Compound	Symmetry	Functional	Remark	Result
BiCo₄In₄Sb₃	P-43m	r2SCAN+SOC	-	conventional cell volume (Z = 1) 237.5 Å³
GaInAl₂N₄	Pm	PET-MAD-S 1.6 (machine-learned potential)	-	conventional cell volume 94.60 Å³; number of formula units Z 1
Sn₂Zn₂Sb₃P	P1	r2SCAN	-	conventional cell volume 232.4 Å³; number of atoms in the cell 8
hexagonal CdTe	-	PW91	-	conventional cell volume 143.2 Å³; number of atoms in the cell 4
PtNiCuAl2	P3m1	EAM (force field)	-	conventional cell volume 73.18 Å³; number of formula units Z 1; volume per atom 14.64 Å³
ordered AlP₀.₅As₀.₅	P1	PET-OMAD-S+D3(BJ) (machine-learned potential)	-	conventional cell volume 168.4 Å³; number of atoms in the cell 8; volume per atom 21.05 Å³
Ta₂Ru₂LaBa₃O₁₂	Pn-3m	r2SCAN	-	conventional cell volume (40 atoms) 528.8 Å³; volume per atom 13.22 Å³
Cd₃MgNa₆Sb₂O₁₂	P2	r2SCAN	-	conventional cell volume 292.6 Å³; number of formula units Z 1
Pb₂ZrHfBa₄O₁₂	I4/mmm	r2SCAN	-	conventional cell volume 608.0 Å³; number of formula units Z 2
LaSrPS	R3m	TM	-	conventional cell volume (hexagonal axes, Z = 3) 329.7 Å³; volume per atom 27.48 Å³
CrZnHgO₄	P4₃22	PBE+U	-	conventional cell volume (Z = 4) 347.8 Å³
ordered Cd₀.₅Hg₀.₅Se	R3m	LDA	-	conventional cell volume (hexagonal axes) 334.0 Å³; number of atoms in the cell 12
BaH₂	Fm-3m	PBEsol	-	conventional cell volume (12 atoms) 244.3 Å³
PdSrSi₃	I4mm	PET-OMAD-S (machine-learned potential)	-	conventional cell volume (10 atoms) 181.8 Å³; volume per atom 18.18 Å³
chalcopyrite GaCuSe₂	-	HSE06	-	conventional cell volume (Z = 4) 354.6 Å³
NbGeC2	P3m1	PBEsol	-	conventional cell volume 207.4 Å³; number of atoms in the cell 16
InCrTe2	P-3m1	r2SCAN	-	conventional cell volume (4 atoms) 112.6 Å³
CdSiO₃	R32	SevenNet-l3i5 (machine-learned potential)	-	conventional cell volume (hexagonal axes) 316.3 Å³; number of atoms in the cell 30
Co₂PbCs₃F₉	P-3m1	r2SCAN+U	-	conventional cell volume 257.4 Å³; number of formula units Z 1; volume per atom 17.16 Å³
Bi₂UO₆	P-3m1	PBEsol+U	-	conventional cell volume 124.2 Å³; number of formula units Z 1
ZrCuSn	Pnma	r2SCAN	-	conventional cell volume 223.6 Å³; number of atoms in the cell 12
Mo₃SeS₃	R-3	r2SCAN	-	conventional cell volume (hexagonal axes, 42 atoms) 817.7 Å³
Pd2SiGe	P21	PBE	-	conventional cell volume 126.2 Å³; number of formula units Z 2
TiMo3	Immm	PET-OMAD-S (machine-learned potential)	-	conventional cell volume (8 atoms) 122.1 Å³
Sn4SeS3	Pm	N12	-	conventional cell volume 197.7 Å³; number of atoms in the cell 8
MnFeCo2Ni6	P21/m	PBEsol	-	conventional cell volume 213.3 Å³; number of formula units Z 2; volume per atom 10.67 Å³
CsCl-type AlSc	-	r2SCAN	-	conventional cell volume (2 atoms) 38.34 Å³
WMoS2Se2	P-6m2	r2SCAN+D3(BJ)-ATM	-	conventional cell volume 116.6 Å³; number of atoms in the cell 6; volume per atom 19.44 Å³
K₄Fr₂I₄BrCl	Cm	TM	-	conventional cell volume 1049 Å³; number of atoms in the cell 24
Ni₂CoCa₂	C2/m	PET-OMat-S (machine-learned potential)	not the ground state	conventional cell volume 182.6 Å³; number of formula units Z 2
AlRuCo₂	Fm-3m	PBE	-	conventional cell volume 200.7 Å³; number of atoms in the cell 16
cubic perovskite IrBaO₃	-	B3LYP	-	conventional cell volume (5 atoms) 67.15 Å³